DFT results

| Formula | Symmetry | Theory | Result |
|---|---|---|---|
| orthorhombic Sc₂RhPtIn₄ | #38 | r2SCAN | ΔE_hull 62 meV/atom; E_coh per atom 4.28 eV per atom; Fermi-level density of states 0.52 per eV per atom; γ_band 9.84 mJ/(mol K²); crystallographic density Dx 8.60 g/cm³; ΔEf with SOC -0.685 eV per atom |
| FeRhAs | P21/m | r2SCAN | ΔE_hull 141 meV/atom; E_coh per atom 4.57 eV per atom; Fermi-level density of states 0.25 per eV per atom; γ_band 1.74 mJ/(mol K²); crystallographic density Dx 9.40 g/cm³ |
| orthorhombic Sr₂Pt₃Zn₅ | #72 | r2SCAN | ΔE_hull 37 meV/atom; E_coh per atom 3.44 eV per atom; Fermi-level density of states 0.43 per eV per atom; γ_band 10.0 mJ/(mol K²); crystallographic density Dx 9.25 g/cm³; ΔEf with SOC -0.617 eV per atom |
| Ti7TaN8 | Fm-3m | r2SCAN | ΔE_hull 30 meV/atom; E_coh per atom 6.78 eV per atom; Fermi-level density of states 0.39 per eV per atom; γ_band 14.9 mJ/(mol K²); crystallographic density Dx 6.76 g/cm³; ΔEf with SOC -1.839 eV per atom |
| hexagonal Ba₃Sr₃AuIn₂ | #189 | r2SCAN | ΔE_hull 67 meV/atom; E_coh per atom 2.62 eV per atom; Fermi-level density of states 0.52 per eV per atom; γ_band 10.98 mJ/(mol K²); crystallographic density Dx 4.84 g/cm³; ΔEf with SOC -0.438 eV per atom |
| orthorhombic Sc₃HfSb₄ | #65 | r²SCAN+rVV10 | ΔE_hull 24 meV/atom; E_coh per atom 4.80 eV per atom; Fermi-level density of states 0.28 per eV per atom; γ_band 5.36 mJ/(mol K²); crystallographic density Dx 6.71 g/cm³; ΔEf with SOC -0.987 eV per atom |
| hexagonal SrGaAl | #187 | r2SCAN | ΔE_hull 0.0 meV/atom; E_coh per atom 3.20 eV per atom; Fermi-level density of states 0.43 per eV per atom; γ_band 3.00 mJ/(mol K²); crystallographic density Dx 3.81 g/cm³ |
| NiCuIn4 | P4/mmm | r2SCAN | ΔE_hull 0.0 meV/atom; E_coh per atom 3.16 eV per atom; Fermi-level density of states 0.35 per eV per atom; γ_band 5.04 mJ/(mol K²); crystallographic density Dx 8.01 g/cm³ |
| cubic LaCu₃Mn₄O₁₂ | #204 | r²SCAN+U | ΔE_hull 0.0 meV/atom; Fermi-level density of states 0.15 per eV per atom; γ_band 7.0 mJ/(mol K²); crystallographic density Dx 6.27 g/cm³ |
| Ag7O8(NO3) | Fmm2 | r2SCAN | ΔE_hull 2 meV/atom; E_coh per atom 3.13 eV per atom; Fermi-level density of states 0.40 per eV per atom; γ_band 17.9 mJ/(mol K²); crystallographic density Dx 6.50 g/cm³ |
| orthorhombic Y₃Rh₃Ga₈ | #71 | r2SCAN | ΔE_hull 43 meV/atom; E_coh per atom 4.45 eV per atom; Fermi-level density of states 0.51 per eV per atom; γ_band 16.8 mJ/(mol K²); crystallographic density Dx 7.54 g/cm³ |
| cubic HfTaFeCo | #216 | r2SCAN | ΔE_hull 86 meV/atom; E_coh per atom 6.11 eV per atom; Fermi-level density of states 0.54 per eV per atom; γ_band 5.08 mJ/(mol K²); crystallographic density Dx 13.11 g/cm³; ΔEf with SOC -0.193 eV per atom |
| trigonal Ti₆CN | #163 | r2SCAN | ΔE_hull 58 meV/atom; E_coh per atom 5.84 eV per atom; Fermi-level density of states 0.75 per eV per atom; γ_band 14.16 mJ/(mol K²); crystallographic density Dx 4.61 g/cm³ |
| VFe4Ir15 | P4/mmm | r2SCAN | ΔE_hull 21 meV/atom; E_coh per atom 6.69 eV per atom; Fermi-level density of states 0.86 per eV per atom; γ_band 40.8 mJ/(mol K²); crystallographic density Dx 19 g/cm³; ΔEf with SOC -0.188 eV per atom |
| monoclinic Mn₂Pd₆Ag | #12 | r2SCAN | ΔE_hull 26 meV/atom; E_coh per atom 4.07 eV per atom; Fermi-level density of states 0.40 per eV per atom; γ_band 8.46 mJ/(mol K²); crystallographic density Dx 10.42 g/cm³ |
| V3Fe4 | R-3 | r2SCAN | ΔE_hull 45 meV/atom; E_coh per atom 4.74 eV per atom; Fermi-level density of states 0.64 per eV per atom; γ_band 10.57 mJ/(mol K²); crystallographic density Dx 7.14 g/cm³ |
| CaAg2RhCl8 | P2/m | r²SCAN+rVV10 | ΔE_hull 50 meV/atom; E_coh per atom 3.30 eV per atom; Fermi-level density of states 0.34 per eV per atom; γ_band 9.6 mJ/(mol K²); crystallographic density Dx 3.80 g/cm³ |
| tetragonal ThNiAl₄Si₂ | #123 | r2SCAN | ΔE_hull 1 meV/atom; E_coh per atom 4.73 eV per atom; Fermi-level density of states 0.44 per eV per atom; γ_band 8.32 mJ/(mol K²); crystallographic density Dx 5.51 g/cm³; ΔEf with SOC -0.439 eV per atom |
| tetragonal Sc₄PtAl₃ | #123 | r2SCAN | ΔE_hull 37 meV/atom; E_coh per atom 4.76 eV per atom; Fermi-level density of states 0.36 per eV per atom; γ_band 6.80 mJ/(mol K²); crystallographic density Dx 5.04 g/cm³; ΔEf with SOC -0.684 eV per atom |
| tetragonal Sr₂RhCu₃As₄ | #115 | r2SCAN | ΔE_hull 115 meV/atom; E_coh per atom 3.84 eV per atom; Fermi-level density of states 0.37 per eV per atom; γ_band 8.6 mJ/(mol K²); crystallographic density Dx 6.82 g/cm³ |
| tetragonal WPt₆Zn | #123 | r2SCAN | ΔE_hull 0.0 meV/atom; E_coh per atom 5.80 eV per atom; Fermi-level density of states 0.47 per eV per atom; γ_band 8.80 mJ/(mol K²); crystallographic density Dx 19.59 g/cm³; ΔEf with SOC -0.334 eV per atom |
| cubic YCuZnAl | #216 | r2SCAN | ΔE_hull 98 meV/atom; E_coh per atom 3.64 eV per atom; Fermi-level density of states 0.25 per eV per atom; γ_band 2.36 mJ/(mol K²); crystallographic density Dx 5.92 g/cm³ |
| tetragonal RuRh₃Pt₁₂ | #123 | r2SCAN | ΔE_hull 21 meV/atom; E_coh per atom 5.68 eV per atom; Fermi-level density of states 1.57 per eV per atom; γ_band 59.0 mJ/(mol K²); crystallographic density Dx 19.11 g/cm³; ΔEf with SOC -0.006 eV per atom |
| monoclinic Ti₆MoAl₃ | #11 | r2SCAN | ΔE_hull 45 meV/atom; E_coh per atom 4.77 eV per atom; Fermi-level density of states 0.64 per eV per atom; γ_band 15.1 mJ/(mol K²); crystallographic density Dx 4.71 g/cm³ |